LDA gives SnPbS2 [No. 38] a conventional cell volume (8 atoms) of 186.2 Å³.
HSE06+D3 gives C20H17ClN2O4 [No. 1] a unit cell volume (44 atoms) of 431.8 Å³.